GdTmAg$_2$Te$_4$ (Cmm2)
functional: r2SCAN+rVV10
cell volume (16 atoms): 465.0 Å³
volume per atom: 29.06 Å³

rock-salt barium monoselenide (Fm$\bar{3}$m)
functional: r2SCAN+rVV10
cell volume V: 288.6 Å³
number of atoms in the cell: 8

Y$_2$O$_2$Te (yttrium oxytelluride) (I4/mmm)
functional: GGA-PBE
volume of the unit cell: 194.0 Å³
number of formula units Z: 2

RbK3Na2As2 (P3m1, trigonal)
functional: PET-OMat-S (machine-learned potential)
volume of the conventional unit cell: 277.2 Å³
number of formula units Z: 1
volume per atom: 34.65 Å³